Calculated properties

[PBEsol] NaMoAl2F6 in Fm-3m (remark: another spin order may be lower): magnetic moment = 3.0 μB per formula unit